First-principles data

At the PET-OMAD-S (machine-learned potential) level, chalcopyrite AgGaSe2 (space group I-42d, no. 122) shows a unit-cell volume (Z = 4) of 388.9 Å³.